1. BeZnS2 (P-4m2, no. 115): RPBE unit cell volume (4 atoms) 71.07 Å³
2. KAcTc2O6 (Fm-3m, no. 225): r2SCAN+rVV10 unit cell volume 499.2 Å³, number of atoms in the cell 40, volume per atom 12.48 Å³
3. titanium monoaluminide (TiAl) (P-6m2, no. 187): PET-OMat-S (machine-learned potential) conventional cell volume (2 atoms) 33.24 Å³
4. Ga4BN2P3 (R3m, no. 160): r2SCAN cell volume V (hexagonal axes) 465.4 Å³, number of atoms in the cell 30
5. In2Si2S3O3 (P1, no. 1): r2SCAN conventional cell volume (10 atoms) 172.2 Å³, volume per atom 17.22 Å³
6. CdSiN2 (P-6m2, no. 187): LDA unit cell volume 54.06 Å³, number of atoms in the cell 4
7. Ag2Sn2Bi (P4/mbm, no. 127): r2SCAN conventional cell volume (10 atoms) 240.1 Å³
8. holmium oxide fluoride (HoOF) (P63mc, no. 186): r2SCAN+rVV10 unit cell volume (Z = 2) 74.76 Å³
9. TaPd7Pt4 (P-1, no. 2): r2SCAN conventional cell volume (Z = 1) 181.9 Å³
10. Li3Al (I4/mmm, no. 139): PBEsol conventional cell volume (16 atoms) 265.1 Å³, volume per atom 16.57 Å³
11. L12 NbZn3: WC volume of the conventional unit cell 58.45 Å³, number of atoms in the cell 4
12. Pr3TiBi5 (P63/mcm, no. 193): r2SCAN+rVV10 unit-cell volume 519.8 Å³, number of atoms in the cell 18
13. V5As2Se4 (Pnnm, no. 58): r2SCAN+rVV10 conventional cell volume 394.9 Å³, number of atoms in the cell 22
14. MgGeP2O8 (C2/m): PBEsol unit cell volume (24 atoms) 253.5 Å³
15. MgZn2-type LuRe2: PBEsol volume of the unit cell (12 atoms) 211.3 Å³, volume per atom 17.61 Å³
16. IrNiSi (P4/nmm, no. 129): PET-OMat-S (machine-learned potential) cell volume V 75.53 Å³, number of formula units Z 2
17. Ba2ZrTiO6 (P4mm, no. 99): vdW-DF-C09 cell volume (10 atoms) 137.8 Å³
18. Ir2Co3Si10 (R-3m, no. 166): PET-OMat-S (machine-learned potential) unit-cell volume (hexagonal axes, Z = 3) 629.8 Å³
19. C18H12Br4 (P-1, no. 2): HSE06+D3(BJ) unit-cell volume (34 atoms) 430.5 Å³, volume per atom 12.66 Å³
20. Pb4CdTeSe4 (I4/m, no. 87): r2SCAN conventional cell volume (20 atoms) 586.3 Å³
21. V2MoAl (P42/mmc): LDA cell volume (8 atoms) 108.9 Å³
22. Rb2PdP2 (Cmcm, no. 63): r2SCAN+rVV10 cell volume V 562.2 Å³, number of formula units Z 4
23. Sr2MgF6 (P21/c, no. 14): r2SCAN unit cell volume 265.5 Å³, number of atoms in the cell 18
24. marcasite-type OsP2 (Pnnm): PBEsol unit cell volume (Z = 2) 87.32 Å³
25. GaAl2NSb2 (P3m1): PET-MAD-S 1.6 (machine-learned potential) unit cell volume (6 atoms) 134.6 Å³
26. Mn6FeRu (R-3m): r2SCAN conventional cell volume (hexagonal axes) 322.3 Å³, number of atoms in the cell 24
27. Heusler MnCo2Si (Fm-3m, no. 225): SCAN unit cell volume (Z = 4) 172.8 Å³
28. Y3Ni7Si4 (C2/m, no. 12): r2SCAN unit cell volume (28 atoms) 407.4 Å³
29. ErPdGe (P-62m, no. 189): PBE unit cell volume (Z = 3) 173.8 Å³
30. TiMoGe (P3m1): PBE unit-cell volume (Z = 1) 50.21 Å³, volume per atom 16.74 Å³
31. rock salt europous oxide: r2SCAN conventional cell volume 128.6 Å³, number of formula units Z 4
32. CaZn11 (I41/amd): PBEsol volume of the conventional unit cell 731.5 Å³, number of atoms in the cell 48, volume per atom 15.24 Å³